r2SCAN+rVV10 run on Ag3SnSe2S2 in C2, (20-1) surface, ending in Ag over S finished: E_vac − EF = 5.55 eV